DFT results

KAgC2 [P42/mmc] was studied in PBEsol, where its unit-cell volume equals 195.7 Å³, its number of atoms in the cell equals 8 and its volume per atom equals 24.46 Å³.